DFT results

Calculations on SnP2O6F2 (P-3) (at 600 K) with r2SCAN+rVV10 yield a κ_lat (a axis) of 3.2 W/(m K) and a lattice contribution to the b-axis thermal conductivity of 3.2 W/(m K).

With r2SCAN, we obtain for Na3CaMg3AlF14 (R-3m) (at 300 K) a κ_L of 2.1 W/(m K), a lattice thermal conductivity κ_pure of isotopically pure material of 2.1 W/(m K), a κ_L at 100 nm grain size of 1.9 W/(m K), a thermal diffusivity α (lattice only) of 0.72 mm²/s, a volumetric heat capacity at constant volume of 2.91 MJ/(m³ K) and a specific-heat-weighted anharmonic phonon linewidth in percent of frequency of 7.8.